First-principles data

compound & space group & theory & enthalpy of formation [eV/atom] \\
\hline
RaPbSe₂ & R3̄m, no. 166 & DFT-PBEsol & -1.19 \\
Ta₃V₈Al & R3m, no. 160 & DFT-r2SCAN & -0.08 \\